Simulation summary

TeO$_{2}$ in Fdd2
functional: r²SCAN
unit cell volume: 380.2 Å³
number of atoms in the cell: 24

Li$_{2}$CdGeO$_{4}$ in Pmn2$_{1}$
functional: MACE-MPA-0 (machine-learned potential)
unit cell volume: 197.0 Å³
number of atoms in the cell: 16

SnTe in P6$_{3}$/mmc
functional: r2SCAN+rVV10
unit cell volume (Z = 2): 128.8 Å³

ZnAg$_{3}$ in Pm$\bar{3}$m
functional: HSEsol
unit cell volume: 64.66 Å³
number of formula units Z: 1
volume per atom: 16.17 Å³